Computed values

Ti$_{4}$NbAl$_{3}$ [P4/mmm] by r2SCAN -> V$_{zz}$ at the Ti nucleus -2.15 ×10²¹ V/m², (V$_{xx}$ − V$_{yy}$)/V$_{zz}$ at the Ti site 0.63, modulus of the titanium nuclear quadrupole coupling e²Qq/h 12.8 MHz, highest zero-field quadrupole resonance frequency of the Ti nuclei 2.63 MHz, V$_{zz}$ at the Nb nucleus 5.64 ×10²¹ V/m², (V$_{xx}$ − V$_{yy}$)/V$_{zz}$ at the Nb site 0.00
ordered BaIn$_{0.5}$Al$_{0.5}$ [Imm2] by r2SCAN -> V$_{zz}$ at the In nucleus -8.15 ×10²¹ V/m², (V$_{xx}$ − V$_{yy}$)/V$_{zz}$ at the In site 0.11, modulus of the indium nuclear quadrupole coupling e²Qq/h 152 MHz, highest zero-field quadrupole resonance frequency of the In nuclei 25.3 MHz, V$_{zz}$ at the Al nucleus -1.44 ×10²¹ V/m², (V$_{xx}$ − V$_{yy}$)/V$_{zz}$ at the Al site 0.15
ordered LaPt$_{2}$In$_{0.5}$Ga$_{1.5}$ [P-4m2] by r2SCAN -> V$_{zz}$ at the La nucleus 6.44 ×10²¹ V/m², (V$_{xx}$ − V$_{yy}$)/V$_{zz}$ at the La site 0.04, modulus of the lanthanum nuclear quadrupole coupling e²Qq/h 32.1 MHz, highest zero-field quadrupole resonance frequency of the La nuclei 6.88 MHz, V$_{zz}$ at the In nucleus -5.94 ×10²¹ V/m², (V$_{xx}$ − V$_{yy}$)/V$_{zz}$ at the In site 0.00
Zn$_{2}$Ga$_{8}$Sn [Cmmm] by r2SCAN -> V$_{zz}$ at the Zn nucleus 2.25 ×10²¹ V/m², (V$_{xx}$ − V$_{yy}$)/V$_{zz}$ at the Zn site 0.06, modulus of the zinc nuclear quadrupole coupling e²Qq/h 6.63 MHz, highest zero-field quadrupole resonance frequency of the Zn nuclei 1.99 MHz, V$_{zz}$ at the Sn nucleus 3.07 ×10²¹ V/m², (V$_{xx}$ − V$_{yy}$)/V$_{zz}$ at the Sn site 0.27
K$_{3}$TeCl [P2$_{1}$/m] by r2SCAN+rVV10 -> V$_{zz}$ at the Te nucleus -7.63 ×10²¹ V/m², (V$_{xx}$ − V$_{yy}$)/V$_{zz}$ at the Te site 0.67, V$_{zz}$ at the Cl nucleus 1.61 ×10²¹ V/m², (V$_{xx}$ − V$_{yy}$)/V$_{zz}$ at the Cl site 0.82, modulus of the chlorine nuclear quadrupole coupling e²Qq/h 3.18 MHz, highest zero-field quadrupole resonance frequency of the Cl nuclei 1.76 MHz
Nb3V(PO4)6 [P1] by r2SCAN+U -> V$_{zz}$ at the V nucleus 8.08 ×10²¹ V/m², (V$_{xx}$ − V$_{yy}$)/V$_{zz}$ at the V site 0.05, modulus of the vanadium nuclear quadrupole coupling e²Qq/h 10.2 MHz, highest zero-field quadrupole resonance frequency of the V nuclei 2.18 MHz
Ba$_{2}$ZnIn$_{3}$Al$_{4}$ [P-4m2] by r2SCAN -> V$_{zz}$ at the Ba nucleus 3.31 ×10²¹ V/m², (V$_{xx}$ − V$_{yy}$)/V$_{zz}$ at the Ba site 0.52, modulus of the barium nuclear quadrupole coupling e²Qq/h 18.9 MHz, highest zero-field quadrupole resonance frequency of the Ba nuclei 9.84 MHz, V$_{zz}$ at the Zn nucleus -4.37 ×10²¹ V/m², (V$_{xx}$ − V$_{yy}$)/V$_{zz}$ at the Zn site 0.00
CsTlGe$_{2}$F$_{6}$ [C2/c] by r2SCAN -> V$_{zz}$ at the Ge nucleus -18.5 ×10²¹ V/m², (V$_{xx}$ − V$_{yy}$)/V$_{zz}$ at the Ge site 0.12, modulus of the germanium nuclear quadrupole coupling e²Qq/h 87.7 MHz, highest zero-field quadrupole resonance frequency of the Ge nuclei 14.6 MHz
Zr$_{2}$TiZnC [P4/mmm] by r2SCAN -> V$_{zz}$ at the Zr nucleus -21.8 ×10²¹ V/m², (V$_{xx}$ − V$_{yy}$)/V$_{zz}$ at the Zr site 0.01, modulus of the zirconium nuclear quadrupole coupling e²Qq/h 92.8 MHz, highest zero-field quadrupole resonance frequency of the Zr nuclei 27.8 MHz, V$_{zz}$ at the Ti nucleus -14.1 ×10²¹ V/m², (V$_{xx}$ − V$_{yy}$)/V$_{zz}$ at the Ti site 0.00
BaRhAuSb2 [P4/nmm] by r2SCAN+rVV10 -> V$_{zz}$ at the Ba nucleus 1.08 ×10²¹ V/m², (V$_{xx}$ − V$_{yy}$)/V$_{zz}$ at the Ba site 0.00, modulus of the barium nuclear quadrupole coupling e²Qq/h 6.15 MHz, highest zero-field quadrupole resonance frequency of the Ba nuclei 3.07 MHz, V$_{zz}$ at the Rh nucleus -4.67 ×10²¹ V/m², (V$_{xx}$ − V$_{yy}$)/V$_{zz}$ at the Rh site 0.00
CaHf$_{2}$P$_{3}$ [P-3m1] by r2SCAN -> V$_{zz}$ at the Ca nucleus -0.25 ×10²¹ V/m², (V$_{xx}$ − V$_{yy}$)/V$_{zz}$ at the Ca site 0.00, modulus of the calcium nuclear quadrupole coupling e²Qq/h 0.249 MHz, highest zero-field quadrupole resonance frequency of the Ca nuclei 0.053 MHz, V$_{zz}$ at the Hf nucleus -2.48 ×10²¹ V/m², (V$_{xx}$ − V$_{yy}$)/V$_{zz}$ at the Hf site 0.00
ordered Ta$_{0.5}$Nb$_{0.5}$VNi [Amm2] by r2SCAN -> V$_{zz}$ at the Ta nucleus -8.48 ×10²¹ V/m², (V$_{xx}$ − V$_{yy}$)/V$_{zz}$ at the Ta site 0.38, modulus of the tantalum nuclear quadrupole coupling e²Qq/h 650 MHz, highest zero-field quadrupole resonance frequency of the Ta nuclei 137 MHz, V$_{zz}$ at the Nb nucleus -0.80 ×10²¹ V/m², (V$_{xx}$ − V$_{yy}$)/V$_{zz}$ at the Nb site 0.76